Calculated properties

Q: What does derived from HSE06, and from the study of self-trapping (r2SCAN, with the carrier's self-interaction removed), with any spin-orbit correction give for monoclinic BaO6Sr2 (space group No. 12)?
A: The calculated separation of the self-trapped hole level from the CBM (any SOC correction included in the gap) is 1.72 eV.

Task: estimate the derived from HSE06, and from the study of self-trapping (r2SCAN, with the carrier's self-interaction removed), with any spin-orbit correction result for orthorhombic CdF3H2NZn (space group No. 31).
Answer: calculated separation of the self-trapped hole level from the CBM (any SOC correction included in the gap) 1.77 eV

Task: estimate the derived from HSE06, and from the study of self-trapping (r2SCAN, with the carrier's self-interaction removed), with any spin-orbit correction result for orthorhombic Hf3N2O3 (space group No. 63).
Answer: calculated separation of the self-trapped hole level from the CBM (any SOC correction included in the gap) 3.85 eV

Task: estimate the derived from HSE06, and from the study of self-trapping (r2SCAN+rVV10, with the carrier's self-interaction removed), with any spin-orbit correction result for triclinic Na17Li3H2(CH3)2(CN2)8 (space group No. 1).
Answer: calculated separation of the self-trapped hole level from the CBM (any SOC correction included in the gap) 1.91 eV

Q: What does derived from HSE06, and from the study of self-trapping (r2SCAN, with the carrier's self-interaction removed), with any spin-orbit correction give for tetragonal Al2GeMgN4 (space group No. 121)?
A: The calculated separation of the self-trapped hole level from the CBM (any SOC correction included in the gap) is 3.77 eV.